formula  symmetry  functional  result
TaNi  Pnma  r²SCAN+rVV10  cell volume (Z = 4) 113.7 Å³; volume per atom 14.21 Å³
SrHfSb$_2$  R$\bar{3}$m  r2SCAN  cell volume (hexagonal axes) 361.0 Å³; number of atoms in the cell 12
TaV$_4$Ru$_3$  Im$\bar{3}$m  r²SCAN+rVV10  cell volume (16 atoms) 218.9 Å³
CaNiGa$_5$  P4/mmm  r2SCAN  cell volume 120.8 Å³; number of formula units Z 1